- Sc2InBN4 (P2/m): PBEsol unit cell volume (8 atoms) 100.9 Å³
- monoclinic ThFe$_4$Sm$_3$O$_{12}$ (No. 6): HSE06 unit cell volume (Z = 1) 233.8 Å³, volume per atom 11.69 Å³
- gamma′-AlPt$_3$: LDA unit cell volume (4 atoms) 57.39 Å³
- cubic In$_3$Pt$_3$Ge$_4$ (No. 229): r2SCAN unit cell volume (Z = 4) 760.4 Å³
- MgCd2Te3 (P3m1): LDA unit cell volume 200.4 Å³, number of formula units Z 1, volume per atom 33.41 Å³
- rhombohedral Fe$_3$Pt (No. 166): r2SCAN unit cell volume (hexagonal axes) 157.9 Å³, number of atoms in the cell 12
- FrYbCoSe3 (Cmcm): r²SCAN+rVV10 unit cell volume 705.8 Å³, number of formula units Z 4
- hexagonal BeAuBa (No. 194): r²SCAN+rVV10 unit cell volume 149.2 Å³, number of formula units Z 2
- trigonal NiAuF$_6$ (No. 143): PET-OMat-S (machine-learned potential) unit cell volume (24 atoms) 332.8 Å³, volume per atom 13.86 Å³
- tetragonal Mg$_3$Si$_2$ (No. 127): PET-OMat-S (machine-learned potential) unit cell volume (Z = 2) 192.0 Å³, volume per atom 19.20 Å³
- rock-salt RbH (No. 225): r2SCAN unit cell volume 216.6 Å³, number of formula units Z 4
- BaCaLi2Zn2 (Amm2): SevenNet-0 (machine-learned potential) unit cell volume 623.5 Å³, number of formula units Z 4, volume per atom 25.98 Å³
- monoclinic Zn$_2$Cd$_2$Mg$_2$Te$_5$Se (No. 6): PET-OMat-S (machine-learned potential) unit cell volume (Z = 1) 385.9 Å³, volume per atom 32.16 Å³
- rhombohedral ScRb$_2$KCl$_6$ (No. 148): PET-OMat-S (machine-learned potential) unit cell volume (hexagonal axes) 979.4 Å³, number of atoms in the cell 30
- cubic MoTl$_2$O$_4$ (No. 227): r2SCAN unit cell volume (Z = 8) 1065 Å³, volume per atom 19.01 Å³
- rhombohedral InGaSSe (No. 160): PBEsol unit cell volume (hexagonal axes, 12 atoms) 255.0 Å³